DFT results

Rb2SnF6 (P-3m1) was studied in PET-MAD-S 1.6 (machine-learned potential), where its unit cell volume (Z = 1) equals 150.8 Å³.
Within rev-vdW-DF2, Ag4Ga4SSe7 (Pm) is found to have a cell volume V (16 atoms) of 388.1 Å³.
Within PBE+D3(BJ), HfSnCl8 (P2) is found to have a volume of the unit cell of 273.9 Å³ and a number of formula units Z of 1.
Within DFT (r2SCAN), CeSiO (Cmcm) is found to have a conventional cell volume (Z = 4) of 215.9 Å³.
Sr2AgP (R-3m) was studied in rVV10, where its unit-cell volume (hexagonal axes) equals 395.3 Å³ and its number of atoms in the cell equals 12.
Within DFT-LDA, Ga2AlN3 (P3m1) is found to have a cell volume V (Z = 1) of 65.25 Å³.
Y2Cu2Te (P-6m2) was studied in hybrid DFT (HSE06), where its unit cell volume (Z = 1) equals 116.6 Å³ and its volume per atom equals 23.32 Å³.
Tc3Pt (P63/mmc) was studied in DFT (r2SCAN), where its unit cell volume equals 114.8 Å³, its number of formula units Z equals 2 and its volume per atom equals 14.35 Å³.